Computed values

Compound  Space group  System  Theory  Remark  Highest Γ-point phonon frequency [cm⁻¹]
rhombohedral SrNi$_{4}$O$_{8}$  R-3m  -  PBEsol+U  without LO-TO splitting  643
trigonal Ca$_{3}$Ga$_{3}$Si$_{2}$TaO$_{14}$  P321  -  r2SCAN+D3(BJ)  without LO-TO splitting  1002
trigonal Ga$_{2}$AlBP$_{4}$  P3m1  -  hybrid DFT (HSE06)  without LO-TO splitting  711
Cl3 Fe1 Rb1  C2/c  -  r2SCAN+U  without LO-TO splitting  288
orthorhombic Ba$_{4}$AlGa$_{3}$O$_{10}$  Fmm2  -  DFT (PBEsol)  without LO-TO splitting  699
monoclinic In$_{3}$GaP$_{3}$Sb  Cm  -  DFT (PBEsol)  without LO-TO splitting  339
Y4CoRhPd  P2/m  -  SevenNet-l3i5 (machine-learned potential)  without LO-TO splitting  180
Ca3Hf2O7  I4/mmm  -  DFT (r2SCAN)  without LO-TO splitting  792
trigonal ZrVS$_{3}$Te  P3m1  -  r2SCAN+rVV10  without LO-TO splitting  351
orthorhombic NbTa$_{3}$  Immm  at 8 GPa  DFT (LDA)  without LO-TO splitting  206
trigonal Ca$_{2}$SnTe$_{3}$  P-3m1  -  PET-OMat-S (machine-learned potential)  without LO-TO splitting  209
Al1 Li2 S4 Sc1  C2  -  DFT (r2SCAN)  without LO-TO splitting  402
rhombohedral Cu$_{2}$SnSb  R3m  -  MACE-MPA-0 (machine-learned potential)  without LO-TO splitting  143
tetragonal CdSn$_{3}$S$_{4}$  P4/mmm  -  DFT (LDA)  without LO-TO splitting  235
monoclinic KRbLaYTe$_{4}$  P2/m  under biaxial strain of +1.6% in the (001) plane, other dimensions fixed  DFT (r2SCAN)  without LO-TO splitting  157
trigonal SrBaNI  P-3m1  -  PET-MAD-S 1.6 (machine-learned potential)  without LO-TO splitting  394